Q: What does rVV10 give for TiIrZnAl [F-43m]?
A: The νH is 0.388.